Simulation summary

| Compound | Symmetry | System | Functional | Azimuthally averaged tensile surface stress [N/m] |
|---|---|---|---|---|
| (101)-oriented Co2P-type MnFeP surface | - | outermost layer MnP, subsurface Mn | DFT (r2SCAN) | 0.9 |
| (010)-oriented Cu2 Ge1 S3 Te1 Zn1 surface | Cm, no. 8 | outermost layer S, subsurface Cu | DFT (r2SCAN) | 0.1 |
| (111)-oriented C15 Laves phase BaRh2 surface | - | outermost layer half a plane of Rh, subsurface Ba | DFT (r2SCAN) | 0.7 |
| (10-1)-oriented Mg2 N3 Ta1 surface | C2/m, no. 12 | outermost layer Mg2 N3 Ta1, subsurface Mg2 N3 Ta1 | DFT (r2SCAN) | 3.2 |
| Sc7C5 | C2/m | (001) surface, ending in half a plane of C over Sc | DFT (r2SCAN) | 1.7 |
| La2Te | I4/mmm | (101) surface, ending in half a plane of La over La and Te | r²SCAN+rVV10 | 1.0 |
| (20-1)-oriented Bi4 Rh7 S4 surface | C2/m, no. 12 | outermost layer half a plane of Rh, subsurface Bi | DFT (r2SCAN) | 2.5 |
| GdMg2 | Fd-3m | (100) surface, ending in half a plane of Mg over Gd | DFT (r2SCAN) | 0.4 |
| (0001)-oriented O8 Ru2 Sr1 surface | R-3, no. 148 | outermost layer O, subsurface 3 O | DFT (r2SCAN) | 0.4 |
| (110)-oriented Sb1 Se3 Te1 surface | P21/m, no. 11 | outermost layer half a plane of Sb, subsurface Te | r²SCAN+rVV10 | 0.1 |
| (01-12)-oriented As2 Cu4 K1 surface | R-3m, no. 166 | outermost layer half a plane of K, subsurface Cu | DFT (r2SCAN) | 0.4 |
| (100)-oriented F3 I1 Sn2 surface | Cmcm, no. 63 | outermost layer F3 I1 Sn2, subsurface F3 I1 Sn2 | DFT (r2SCAN) | -0.3 |
| (110)-oriented Ge2 Ru1 Sc1 surface | Pbam, no. 55 | outermost layer 2 Ge, subsurface 2 Sc and ScRu2Ge4 | DFT (r2SCAN) | 2.3 |
| (0001)-oriented Ge3 Sc5 surface | P63/mcm, no. 193 | outermost layer half a plane of Sc, subsurface Sc3Ge3 | DFT (r2SCAN) | 0.1 |
| (010)-oriented C12H8Br2FeN4 surface | Pnnm, no. 58 | outermost layer N, subsurface H | r²SCAN+rVV10 | 0.1 |
| (10-12)-oriented Au1 Eu1 Sb1 surface | P63/mmc, no. 194 | outermost layer AuSb, subsurface 2 Eu | r²SCAN+rVV10 | 0.8 |
| (011)-oriented Ba2 Cd1 H6 O16 P4 surface | P21/c, no. 14 | outermost layer H (out of BaHO2), subsurface BaO2 (out of BaHO2) and HO | DFT (r2SCAN) | 0.4 |
| (100)-oriented B7 Cr1 Nb3 surface | Cmcm, no. 63 | outermost layer B7 Cr1 Nb3, subsurface B7 Cr1 Nb3 | DFT (r2SCAN) | 2.5 |
| (110)-oriented Co1 Cr4 Ni1 S8 surface | F-43m, no. 216 | outermost layer half a plane of S, subsurface half a plane of Cr, half a plane of S and NiCoCr2S4 | DFT (r2SCAN) | -0.4 |
| (101)-oriented H1 La2 Li1 O3 surface | Immm, no. 71 | outermost layer half a plane of LiO, subsurface O | DFT (r2SCAN) | -0.3 |
| (11-20)-oriented Ag2 Ga1 In1 O4 surface | P-3m1, no. 164 | outermost layer Ag2 Ga1 In1 O4, subsurface Ag2 Ga1 In1 O4 | DFT (r2SCAN) | 1.4 |
| (100)-oriented As4 Ca3 Ge2 surface | P21/c, no. 14 | outermost layer Ca (out of CaGe), subsurface half a plane of As, As, Ge (out of CaGe) and 2 Ca | DFT (r2SCAN) | 0.0 |
| (001)-oriented K1 Mg1 P1 surface | P4/nmm, no. 129 | outermost layer K, subsurface P | DFT (r2SCAN) | 0.5 |
| (100)-oriented Nd1 P2 Rh2 surface | P4/nmm, no. 129 | outermost layer Nd1 P2 Rh2, subsurface Nd1 P2 Rh2 | DFT (r2SCAN) | 2.6 |
| (101)-oriented Ge1 Pt1 Y1 surface | Pnma, no. 62 | outermost layer Y2PtGe, subsurface Pt | DFT (r2SCAN) | 0.8 |
| (010)-oriented Ag2 Cr2 O7 surface | P-1, no. 2 | outermost layer half a plane of O, subsurface O | DFT (r2SCAN) | 0.7 |
| (001)-oriented Al2 Ir1 O6 surface | P42/mnm, no. 136 | outermost layer AlO2, subsurface IrO2 | DFT (r2SCAN) | -1.8 |
| SrRh2As2 | I4/mmm | (101) surface, ending in As over Rh | DFT (r2SCAN) | 1.0 |
| (105)-oriented ThSi2-type YSi2 surface | - | outermost layer Si, subsurface Y, Si and Si | DFT (r2SCAN) | 1.4 |
| (112)-oriented Hf1 Rh4 Si1 Zn2 surface | P4/mmm, no. 123 | outermost layer 2 Rh, subsurface HfZn2Si | DFT (r2SCAN) | 3.3 |
| (010)-oriented Al6 Fe5 Mn1 surface | Cmmm, no. 65 | outermost layer Fe2Al2, subsurface MnFeAl2 | DFT (r2SCAN) | 3.1 |
| CoCO3 | R-3c | (10-14) surface, ending in O over CoCO | r²SCAN+U | 1.7 |